Computed values

samarium iridium boride SmIr₃B₂ [#191] by DFT (r2SCAN) -> states at the Fermi level per eV per atom of its element (Sm 5d) 0.18, states at the Fermi level per eV per atom of its element (Ir 5d) 0.35, states at the Fermi level per eV per atom of its element (B 2p) 0.14
Ni4Ge3Te [Pmm2] by DFT (r2SCAN) -> permittivity at 633 nm (ε1) -6.6, permittivity at 633 nm (ε2) 16
TiN [F-43m] by DFT (r2SCAN) -> density of states within about 0.2 eV of the Fermi level 0.391 states/eV per atom, mean Fermi velocity 5.478 10⁵ m/s, shear modulus (Hill average) 91.58 GPa, Young's modulus (Hill average) 240.6 GPa, energy relative to the rocksalt structure 307.3 meV/atom, Poisson's ratio (Hill average) 0.313; vs experiment: TiN (Fm-3m): shear modulus 173 GPa (Brillouin scattering), Young's modulus 450 GPa (298 K), Poisson's ratio 0.25
α-FeSi₂/silicon (111) interface, with Cl segregation by DFT (r2SCAN) -> interface energy 1.12 J/m²
Ra₂YbB₂O₆ [#12] by hybrid DFT (HSE06) -> computed band gap 1.64 eV
actinium iron gallium oxide Ac₃FeGa₂O₉ [#164] by hybrid DFT (HSE06) -> sizes of the largest moments within atomic spheres (Fe) 4.01 μB
CaVAs₂O₈ [#12] by r²SCAN+U -> distance to the next valence band of its spin 0.40 eV
Ca₂PdIn₈ intermetallic [#123] by DFT (r2SCAN) -> unscreened plasma energy of free electrons 5.47 eV, least unscreened plasma energy over polarisations 4.74 eV, lowest plasmon 11.51 eV, plasmonic quality −ε1/ε2 at 633 nm 1.1, sunlight absorbed by an opaque piece 23 %, daylight through a 10 nm film 20 %
TiAs₂O₇ [#14] by DFT (r2SCAN) -> electron Frohlich coupling 5.34, electron polaron binding 460 meV, mean longitudinal polar phonon 79 meV
LaTeCl [P4/nmm], at 300 K by r²SCAN+rVV10 -> cubic forces at classical thermal displacements percent of harmonic 16, four phonon percent of heat carrying phonons scattering 8, tunnelling percent of conductivity 3
In4N3Sb [Pm] by hybrid DFT (HSE06) -> volume 19.3 Å³ per atom
GdOF [#129] by DFT (r2SCAN) -> hole mass (in the ab plane) 1.6 m_e, hole mass (along c) 34 m_e
barium cobalt plutonium selenide BaCoPuSe₃ [#63] by r²SCAN+rVV10 -> formation energy -1.62 eV per atom
Cd3Te2Se [Cc] by hybrid DFT (HSE06) -> magnetic moment 0.00 μB per atom
Cu₂AsCl [#156], under an applied pressure of 4.5 GPa by r²SCAN+D3(BJ) -> volume 15.8 Å³ per atom
barium hafnium manganese oxide Ba₃Hf₂MnO₉ [#164], neutral Cu in an interstitial position (Cuᵢ), supercell size: 30 atoms by DFT (PBEsol) -> largest shift of a host atom 0.499 Å
cesium thallium titanium chloride Cs₂TlTiCl₆ [#2] by hybrid DFT (HSE06) -> sizes of the largest moments within atomic spheres (Ti) 0.83 μB
francium manganese iodide Fr₂MnI₆ [#225] by r²SCAN+U+rVV10 -> electrons per atom (filled shells, Mn 3d) 5.3, band centre from the Fermi level (filled shells, Mn 3d) -4.14 eV, electrons per atom (filled shells, I 5p) 5.4, band centre from the Fermi level (filled shells, I 5p) -1.45 eV
cesium lanthanum indium bromide CsLaIn₂Br₆ [#146], neutral antisite La on the In sublattice (La_In) (site 1 of 2), supercell size: 40 atoms by GW (G0W0 from r²SCAN) -> computed widest gap near the Fermi level 3.447 eV, computed gap between filled and empty levels 1.429 eV
ZnMg₂SeS₂ [#36], F substitutional on S (F_S), defect formation energy minimized over growth conditions by r²SCAN with HSE06 band edges (remark: further charges may be stable) -> formation energy with Fermi level in mid gap 1.12 eV
Zr2MoRh [P4/mmm] by HISS -> density of states within about 0.2 eV of the Fermi level 0.649 states/eV per atom, mean Fermi velocity 4.145 10⁵ m/s
Hf3VC3N [R3m] by SG4 -> volume 11.1 Å³ per atom
cesium thallium yttrium sulfide CsTlY₂S₄ [#187] by r²SCAN+rVV10 -> rms displacement at 298 K (Cs, c) 0.111 Å, rms displacement at 298 K (Cs, perpendicular to c) 0.122 Å, rms displacement at 298 K (Tl, c) 0.158 Å, rms displacement at 298 K (Tl, perpendicular to c) 0.140 Å, rms displacement at 298 K (Y, c) 0.096 Å, rms displacement at 298 K (Y, perpendicular to c) 0.083 Å
Cr3Rh5 [Amm2] by DFT (r2SCAN) -> bulk modulus 208 GPa
Ga₂SiS [#122], F substitutional on S (F_S) by r²SCAN with HSE06 band edges -> zero phonon line (hole capture at charge 0) 1.32 eV, relaxation energy (hole capture at charge 0) 0.66 eV, mean phonon energy (hole capture at charge 0) 15 meV, lower bound on the Huang Rhys factor (hole capture at charge 0) 42.5, classical barrier to nonradiative capture (hole capture at charge 0) 0.17 eV, emission peak if radiative (hole capture at charge 0) 0.66 eV
sodium strontium indium bromide NaSr₂InBr₆ [#146], neutral Br-site vacancy (V_Br) (site 2 of 2), 30-atom host supercell, chemical potentials taken from the elemental phases by DFT (r2SCAN) -> formation energy 3.91 eV
Sc₆AgAuIn₄ intermetallic [#139] by SG4 -> density of states within about 0.4 eV of the Fermi level 0.836 states/eV per atom
barium iron germanide BaFe₃Ge₂ [#194] by DFT (r2SCAN) -> magnetic moment 0.00 μB per atom
laurionite-type PbOHI, N substitutional on O (N_O) by r²SCAN with HSE06 band edges -> zero phonon line (electron capture at charge 0) 2.79 eV, relaxation energy (electron capture at charge 0) 0.60 eV, mean phonon energy (electron capture at charge 0) 30 meV, lower bound on the Huang Rhys factor (electron capture at charge 0) 20.0, classical barrier to nonradiative capture (electron capture at charge 0) 2.00 eV, emission peak if radiative (electron capture at charge 0) 2.19 eV
CdNa₂GeS₄ [#82] by r²SCAN+rVV10 shifted to the HSE06 gap -> refractive index at 589 nm (across c) 2.21, refractive index at 589 nm (along c) 2.15
Rb2CaNiBr6 [Fm-3m] by r²SCAN+U+rVV10 shifted to the HSE06 gap -> refractive index at long wavelengths 1.81, electronic permittivity 3.26, refractive index at 589 nm 1.85, Abbe number 25, onset of direct absorption at 1 per μm 3.70 eV, computed onset above band gap 0.25 eV
FeAs3O7 [C2221] by HSE12 (remark: not the ground state) -> magnetic moment 0.09 μB per atom